DFT results

At the r²SCAN level, CaRh4In (space group #216) shows an optical absorption per unit volume of a small spherical particle in water between 400 and 700 nm of 15 μm²/μm³ and an optical absorption per unit volume of a small spherical particle in water between 700 and 1350 nm of 3.4 μm²/μm³.
At the r²SCAN level, Y3ReB7 (space group #63) shows an optical absorption per unit volume of a small spherical particle in water between 400 and 700 nm of 12 μm²/μm³ and an optical absorption per unit volume of a small spherical particle in water between 700 and 1350 nm of 5.8 μm²/μm³.
According to r²SCAN, Sc3RuZn8 (space group #156) has an optical absorption per unit volume of a small spherical particle in water between 400 and 700 nm of 14 μm²/μm³ and an optical absorption per unit volume of a small spherical particle in water between 700 and 1350 nm of 5.4 μm²/μm³.
According to r²SCAN, SrZnSi2 (space group Cmcm) has an optical absorption per unit volume of a small spherical particle in water between 400 and 700 nm of 17 μm²/μm³ and an optical absorption per unit volume of a small spherical particle in water between 700 and 1350 nm of 4.9 μm²/μm³.
According to r2SCAN+rVV10, CaLa2ScSe4 (space group #10) has an optical absorption per unit volume of a small spherical particle in water between 400 and 700 nm of 17 μm²/μm³ and an optical absorption per unit volume of a small spherical particle in water between 700 and 1350 nm of 29 μm²/μm³.
At the r²SCAN level, PrPd2Ge (space group Pnma) shows an optical absorption per unit volume of a small spherical particle in water between 400 and 700 nm of 16 μm²/μm³ and an optical absorption per unit volume of a small spherical particle in water between 700 and 1350 nm of 4.5 μm²/μm³.
At the r²SCAN level, Co3Al2Si (space group #123) shows an optical absorption per unit volume of a small spherical particle in water between 400 and 700 nm of 16 μm²/μm³ and an optical absorption per unit volume of a small spherical particle in water between 700 and 1350 nm of 10 μm²/μm³.
At the r²SCAN level, Zr2RuAl3 (space group #166) shows an optical absorption per unit volume of a small spherical particle in water between 400 and 700 nm of 18 μm²/μm³ and an optical absorption per unit volume of a small spherical particle in water between 700 and 1350 nm of 4.9 μm²/μm³.
According to r²SCAN, Sr2PtGe2 (space group #12) has an optical absorption per unit volume of a small spherical particle in water between 400 and 700 nm of 22 μm²/μm³ and an optical absorption per unit volume of a small spherical particle in water between 700 and 1350 nm of 7.8 μm²/μm³.
According to r²SCAN, Y2Ir4Ge3Si (space group P-4m2) has an optical absorption per unit volume of a small spherical particle in water between 400 and 700 nm of 18 μm²/μm³ and an optical absorption per unit volume of a small spherical particle in water between 700 and 1350 nm of 6.2 μm²/μm³.
At the r²SCAN level, La2Pt5Ge (space group #8) shows an optical absorption per unit volume of a small spherical particle in water between 400 and 700 nm of 16 μm²/μm³ and an optical absorption per unit volume of a small spherical particle in water between 700 and 1350 nm of 5.8 μm²/μm³.
At the r²SCAN level, TiPd3In (space group #12) shows an optical absorption per unit volume of a small spherical particle in water between 400 and 700 nm of 12 μm²/μm³ and an optical absorption per unit volume of a small spherical particle in water between 700 and 1350 nm of 3.9 μm²/μm³.
At the r²SCAN level, Er4Os7Ge6 (space group #229) shows an optical absorption per unit volume of a small spherical particle in water between 400 and 700 nm of 13 μm²/μm³ and an optical absorption per unit volume of a small spherical particle in water between 700 and 1350 nm of 5.1 μm²/μm³.
At the r²SCAN level, Mg2Zn2In (space group #127) shows an optical absorption per unit volume of a small spherical particle in water between 400 and 700 nm of 10 μm²/μm³ and an optical absorption per unit volume of a small spherical particle in water between 700 and 1350 nm of 1.1 μm²/μm³.
At the r²SCAN level, La3Al4Si6 (space group P-3m1) shows an optical absorption per unit volume of a small spherical particle in water between 400 and 700 nm of 12 μm²/μm³ and an optical absorption per unit volume of a small spherical particle in water between 700 and 1350 nm of 7.2 μm²/μm³.
According to r²SCAN, Sc2ZnSn (space group #123) has an optical absorption per unit volume of a small spherical particle in water between 400 and 700 nm of 15 μm²/μm³ and an optical absorption per unit volume of a small spherical particle in water between 700 and 1350 nm of 7.4 μm²/μm³.
At the r²SCAN level, MgNi6In8 (space group #148) shows an optical absorption per unit volume of a small spherical particle in water between 400 and 700 nm of 15 μm²/μm³ and an optical absorption per unit volume of a small spherical particle in water between 700 and 1350 nm of 7.6 μm²/μm³.
According to r2SCAN+rVV10, La6PSe2S3 (space group C2/m) has an optical absorption per unit volume of a small spherical particle in water between 400 and 700 nm of 23 μm²/μm³ and an optical absorption per unit volume of a small spherical particle in water between 700 and 1350 nm of 26 μm²/μm³.
At the r²SCAN level, TaGa2 (space group #141) shows an optical absorption per unit volume of a small spherical particle in water between 400 and 700 nm of 12 μm²/μm³ and an optical absorption per unit volume of a small spherical particle in water between 700 and 1350 nm of 3.1 μm²/μm³.
According to r²SCAN, Ta4Mn5Al (space group #123) has an optical absorption per unit volume of a small spherical particle in water between 400 and 700 nm of 9.2 μm²/μm³ and an optical absorption per unit volume of a small spherical particle in water between 700 and 1350 nm of 3.5 μm²/μm³.
According to r²SCAN, ScZr2In (space group #139) has an optical absorption per unit volume of a small spherical particle in water between 400 and 700 nm of 15 μm²/μm³ and an optical absorption per unit volume of a small spherical particle in water between 700 and 1350 nm of 4.5 μm²/μm³.
According to r²SCAN, V2CoRh3 (space group #65) has an optical absorption per unit volume of a small spherical particle in water between 400 and 700 nm of 7.5 μm²/μm³ and an optical absorption per unit volume of a small spherical particle in water between 700 and 1350 nm of 2.5 μm²/μm³.
At the r²SCAN level, Nd3Co13B2 (space group #191) shows an optical absorption per unit volume of a small spherical particle in water between 400 and 700 nm of 15 μm²/μm³ and an optical absorption per unit volume of a small spherical particle in water between 700 and 1350 nm of 4.2 μm²/μm³.
According to r²SCAN, Zr5Ge3 (space group #193) has an optical absorption per unit volume of a small spherical particle in water between 400 and 700 nm of 14 μm²/μm³ and an optical absorption per unit volume of a small spherical particle in water between 700 and 1350 nm of 5.0 μm²/μm³.
According to r²SCAN, Pd5Pt2Ga3 (space group C2/m) has an optical absorption per unit volume of a small spherical particle in water between 400 and 700 nm of 17 μm²/μm³ and an optical absorption per unit volume of a small spherical particle in water between 700 and 1350 nm of 4.0 μm²/μm³.
According to r²SCAN, BaAu4Ga4 (space group #137) has an optical absorption per unit volume of a small spherical particle in water between 400 and 700 nm of 16 μm²/μm³ and an optical absorption per unit volume of a small spherical particle in water between 700 and 1350 nm of 4.0 μm²/μm³.
At the r²SCAN level, omega-titanium shows an optical absorption per unit volume of a small spherical particle in water between 400 and 700 nm of 11 μm²/μm³ and an optical absorption per unit volume of a small spherical particle in water between 700 and 1350 nm of 4.0 μm²/μm³.
At the r²SCAN level, Ca3Ag2AuIn3 (space group #189) shows an optical absorption per unit volume of a small spherical particle in water between 400 and 700 nm of 25 μm²/μm³ and an optical absorption per unit volume of a small spherical particle in water between 700 and 1350 nm of 5.0 μm²/μm³.
According to r²SCAN, trinickel aluminide (space group #194) has an optical absorption per unit volume of a small spherical particle in water between 400 and 700 nm of 18 μm²/μm³ and an optical absorption per unit volume of a small spherical particle in water between 700 and 1350 nm of 3.2 μm²/μm³.
According to r²SCAN, SrPdCu2Ga4 (space group #166) has an optical absorption per unit volume of a small spherical particle in water between 400 and 700 nm of 21 μm²/μm³ and an optical absorption per unit volume of a small spherical particle in water between 700 and 1350 nm of 4.0 μm²/μm³.
At the r²SCAN level, Sr2Pd4Al3 (space group #64) shows an optical absorption per unit volume of a small spherical particle in water between 400 and 700 nm of 26 μm²/μm³ and an optical absorption per unit volume of a small spherical particle in water between 700 and 1350 nm of 5.5 μm²/μm³.
According to r²SCAN, Ca2Rh5ZnP2 (space group #127) has an optical absorption per unit volume of a small spherical particle in water between 400 and 700 nm of 19 μm²/μm³ and an optical absorption per unit volume of a small spherical particle in water between 700 and 1350 nm of 5.3 μm²/μm³.